LiLu5Ti2O12 (P21/c); r²SCANh; unit cell volume (40 atoms): 453.2 Å³; volume per atom: 11.33 Å³
Ge2O (P-3m1); DFT-PBE; unit cell volume (3 atoms): 45.80 Å³
C7H3NO6U (P21/c); r²SCAN+rVV10; unit cell volume: 925.9 Å³; number of atoms in the cell: 72; volume per atom: 12.86 Å³
Sr5GeP2 (P21/c); DFT (r2SCAN); unit cell volume: 1060 Å³; number of atoms in the cell: 32; volume per atom: 33.12 Å³
C6H12N2NiO6 (P21); r²SCAN+U+rVV10; unit cell volume: 446.6 Å³; number of formula units Z: 2
FeRu3CoNi2 (Amm2); PET-OMat-S (machine-learned potential); unit cell volume (28 atoms): 339.7 Å³; volume per atom: 12.13 Å³
MnBiS2Cl (Pnma); MACE-MPA-0 (machine-learned potential) (remark: not the ground state); unit cell volume (Z = 4): 469.1 Å³
Fe3Co2Ni7 (P-4m2); DFT-PBEsol; unit cell volume (Z = 1): 126.9 Å³